Computed values

crystal & symmetry & theory & result \\
\hline
PbNb$_6$Te & P4/nmm & r²SCAN & logarithmic mean energy of the phonons that couple in r2SCAN 13.7 meV; London penetration depth without defects in r2SCAN 102 nm; coherence length without defects in r2SCAN 57 nm; spread of the superconducting gap over the Fermi surface in r2SCAN 77 %; product of λ and the phonons' mean square energy in r2SCAN 200 meV² \\
LuSc3Mo4C8 & P-3m1 & r²SCAN & logarithmic mean energy of the phonons that couple in r2SCAN 23.8 meV; London penetration depth without defects in r2SCAN 79 nm; coherence length without defects in r2SCAN 3 nm; spread of the superconducting gap over the Fermi surface in r2SCAN 30 %; product of λ and the phonons' mean square energy in r2SCAN 2405 meV²; thermodynamic critical field at 0 K 848 mT \\